1. Au1 Cu4 Pt1 (Immm, #71): r²SCAN N(E<sub>F</sub>) 0.34 per eV per atom